Calculated properties

We ran DFT (r2SCAN) on orthorhombic BC3Lu3 in Cmcm, orthorhombic and found that its electron-phonon resistivity at 300 K is 46.0 μΩ·cm.
We ran r2SCAN+rVV10 on monoclinic strontium gallium tin phosphide (Sr2GaSnP) in P21/m, monoclinic and found that its mean atoms-in-molecules (AIM) basin volume for Sr is 21.3 Å3, its mean atoms-in-molecules (AIM) basin volume for Ga is 24.8 Å3, its mean atoms-in-molecules (AIM) basin volume for Sn is 48.2 Å3 and its mean atoms-in-molecules (AIM) basin volume for P is 35.5 Å3.
When triclinic intermetallic AgZn2Ga4 in P1, triclinic is calculated with DFT (r2SCAN), the Ga 4p electron count per atom (filled states) is 2.3 and the normalized first moment of the occupied Ga 4p projected density of states about E_F is -3.84 eV.
We ran optB88-vdW on cubic nickel tin nitride (Ni3SnN) in Pm-3m, cubic (-1.5% (111) biaxial strain) and found that its lowest Γ-point phonon frequency excluding acoustic modes (imaginary reported as negative) is 23.80 1/cm.
We ran DFT (r2SCAN) on Er3Cu3Sb4 in I-43d and found that its E_f is -0.80 eV atom⁻¹.
We ran DFT (r2SCAN) on monoclinic CsO8P2Ta in C2/m, monoclinic and found that its ε(0) is 8.6.
When rhombohedral As5Ga3In4P2 in R3m, rhombohedral is calculated with DFT-PBEsol, the lowest Γ-point phonon frequency excluding acoustic modes (imaginary reported as negative) is 27.88 1/cm, the mean κ_lat (T = 300 K) is 12.35 W/(m·K), the lattice thermal conductivity κ_⊥ (normal to c) at 300 K is 13.22 W/(m·K), the c-axis component of the lattice thermal conductivity tensor at 300 K is 10.62 W/(m·K) and the isotropic average of the lattice thermal conductivity tensor at 300 K in the absence of isotopic disorder is 12.42 W/(m·K).
We ran r2SCAN+rVV10 on trigonal titanium oxide (Ti3O) in P-31c, trigonal and found that its elongation of the Wulff shape is 1, its flatness of the Wulff construction is 1.061, its relative area of the most exposed facet family in the Wulff construction is 44 %, its ⟨γ⟩_Wulff is 2.35 J m⁻², its nanoparticle formation energy (size 5 nm) is -1.307 eV atom⁻¹ and its degree of sphericity of the equilibrium crystal habit is 0.93.
We ran hybrid DFT (HSE06) on monoclinic intermetallic InSn in P21/m, monoclinic and found that its D(E) averaged from about 0.2 eV below to about 0.2 eV above E_F is 0.398 states/eV per atom and its average band velocity magnitude at E_F is 12.90 10⁵ m/s.
When a F-for-O substitution in triclinic Hf2N2O in P1, triclinic (1a (0.52, 0.99, 0.7), allowed μ_i giving the lowest defect ΔH_f) is calculated with r2SCAN with HSE06 band edges, the defect formation enthalpy with the Fermi energy at midgap is 0.07 eV.
When orthorhombic platinum beryllium silicide (PtBeSi) in Pnma, orthorhombic is calculated with DFT (r2SCAN), the reflectance (λ = 450 nm) is 47 %, the reflectance (λ = 550 nm) is 48 %, the reflectance (λ = 633 nm) is 47 % and the reflectance (λ = 650 nm) is 47 %.
When tetragonal thallium gold chloride (Tl5AuCl4) in I4/m, tetragonal is calculated with r2SCAN+rVV10, the average Bader charge of Tl is 0.68 e, the average Bader charge of Au is -0.53 e and the average Bader charge of Cl is -0.71 e.